Computed values

| Crystal | Space group | Case | Theory | Remark | Highest zone-center phonon frequency [cm⁻¹] |
|---|---|---|---|---|---|
| W<sub>3</sub>Te<sub>4</sub>Se<sub>2</sub> | P3m1, #156 | - | r2SCAN+rVV10 | without LO-TO splitting | 293 |
| LaAl | Pm-3m, #221 | in the unit cell of YAl | PBEsol | without LO-TO splitting | 253 |
| Na<sub>2</sub>Zn<sub>2</sub>AsP | P-4m2, #115 | - | PET-OMAD-S (machine-learned potential) | without LO-TO splitting | 298 |
| scandium tellurite (Sc<sub>2</sub>(TeO<sub>3</sub>)<sub>3</sub>) | P2<sub>1</sub>/c, #14 | - | r2SCAN | without LO-TO splitting | 823 |